DFT results

compound  symmetry  case  theory  Seebeck coefficient α for a doping density of 1e+18/cm³ at 900 K [μV K⁻¹]  Seebeck coefficient α for a doping density of 1e+19/cm³ at 900 K [μV K⁻¹]  Seebeck coefficient α for a doping density of 1e+20/cm³ at 900 K [μV K⁻¹]
BiCa4NTe  No. 63  free carriers (electrons)  HSE06 + spin-orbit coupling  -493  -314  -141